DFT results

r2SCAN + spin-orbit coupling gives CB electrons in BaS<sub>3</sub> in P2<sub>1</sub>2<sub>1</sub>2 a largest ratio of power factor to scattering time at room temperature of 4.7 ×10¹⁰ W/(m K² s), a largest ratio of power factor to scattering time at 600 K of 13 ×10¹⁰ W/(m K² s) and a largest ratio of power factor to scattering time at 900 K of 27 ×10¹⁰ W/(m K² s).
LDA predicts that HfTaSeTe<sub>3</sub> in Pm has a D(E) averaged from about 0.2 eV below to about 0.2 eV above E<sub>F</sub> of 0.489 states/eV per atom.
r2SCAN gives LaCo<sub>2</sub>SbN in Cmcm a N(E<sub>F</sub>) including spin-orbit coupling of 0.52 per eV per atom.
r2SCAN+U predicts that CaLaFeSbO6 in P1 has an E above hull of 21 meV atom⁻¹, a density of 5.94 g/cm3 and a DFT+SOC formation energy of -2.617 eV per atom.
r2SCAN gives Cd2ZrSnO6 in R3 a m<sub>e</sub>* (DOS) of 0.32 mₑ, an effective conduction band density of states (300 K) of 4.6e+18 cm⁻³, an energy offset of the second conduction band from the first of 2.39 eV, an effective mass of holes of 2.7 mₑ, an effective hole mass for density of states calculations of 4.7 mₑ and a N<sub>V</sub> (300 K) of 2.5e+20 cm⁻³.
r2SCAN+rVV10 gives Rb<sub>3</sub>NaCu<sub>2</sub>P<sub>2</sub> in Pm a theoretical minimum direct band gap of 1.25 eV.
r2SCAN predicts that TaNb<sub>2</sub>W<sub>8</sub> in C2/m has an elastic shear modulus of 125 GPa, an E of 326 GPa, a Poisson coefficient of 0.31, a density of 16.9 g/cm3, a B of 280 GPa and a universal anisotropy factor A<sub>U</sub> of 0.11.
r2SCAN+rVV10 predicts that the (0001) surface of Re2C in P63/mmc has a work function Φ of 5.84 eV.